In2ZnPd5 (Pbam)
functional: DFT-r2SCAN
states at the Fermi level: 0.22 per eV per atom

Rb3K2ReO6 (C2/m)
functional: DFT-r2SCAN
formation energy: -1.81 eV/atom

NiMgO2 (P-6m2)
functional: AM05+U
net magnetic moment: 0.50 μB/atom

YScZrB6 (P6mm), (11-26) surface
functional: DFT-r2SCAN
surface energy: 2.60 J/m2

cubic GaAs(110) grown on cubic AlP(110)
functional: r²SCAN+rVV10 with dielectric-dependent hybrid r²SCAN band edges
valence offset (film less substrate): 1.22 eV

GaFeMnTa (F-43m)
functional: DFT-r2SCAN
interband ε2 (0.5 eV): 49
interband ε2 (0.75 eV): 41
interband ε2 (1 eV): 31
interband ε2 (1.25 eV): 24
interband ε2 (1.5 eV): 21
interband ε2 (2 eV): 20

Zn2Au4MgCa (R-3m)
functional: DFT-r2SCAN
states at the Fermi level: 0.31 per eV per atom

ZnCd6STe6 (P1)
functional: DFT-PBEsol
theoretical widest gap near the Fermi level: 0.579 eV
theoretical gap between filled and empty levels: 0.579 eV

CuCr2Te4 (Fd-3m)
functional: r²SCAN+rVV10
mean on site force constant (Cu): 88 N/m
mean on site force constant (Cr): 136 N/m
mean on site force constant (Te): 118 N/m

MgCaGe (Pnma), at 300 K
functional: DFT-r2SCAN
lattice thermal conductivity (a): 4.6 W/(m K)
lattice thermal conductivity (b): 4.8 W/(m K)
lattice thermal conductivity (c): 4.2 W/(m K)

Sr3Ba3B2P2O6 (P-6m2)
functional: DFT (LDA)
formation energy: -2.63 eV/atom

CuCaSi (P63/mmc)
functional: DFT-r2SCAN
shear modulus: 32.9 GPa
Young's modulus: 85.1 GPa
Poisson ratio: 0.29
density: 3.63 g/cm³
hydrostatic bulk modulus: 64.5 GPa
universal anisotropy index: 0.48

Na3Cd2UO6 (C2/m)
functional: r²SCAN+U
sizes of spin moments (with spin-orbit coupling, U): 0.85 μB
net spin moment (with spin-orbit coupling): 0.95 μB per formula unit

ScCuSrS3 (Cmcm)
functional: DFT-HSE06
lattice thermal conductivity in its best direction at 300 K by the Boltzmann equation in HSE06: 3.86 W/(m K)

BeMgSe2 (Cm), (010) surface, 3.8 Å film
functional: DFT-PBEsol
surface electron affinity: 2.98 eV

AlZn2LaSi (Imm2)
functional: DFT-r2SCAN
absorption of a small sphere in water (400 to 700 nm): 12 μm²/μm³
absorption of a small sphere in water (700 to 1350 nm): 4.6 μm²/μm³